Calculated properties

compound & space group & functional & electrons per atom (filled shells, W 5d) & band centre from the Fermi level (filled shells, W 5d) [eV] & electrons per atom (filled shells, Ru 4d) & band centre from the Fermi level (filled shells, Ru 4d) [eV] & electrons per atom (filled shells, Pd 4d) & band centre from the Fermi level (filled shells, Pd 4d) [eV] \\
\hline
orthorhombic WRuPd & Cmcm & DFT-r2SCAN & 4.8 & -3.00 & 7.2 & -2.91 & 9.2 & -3.53 \\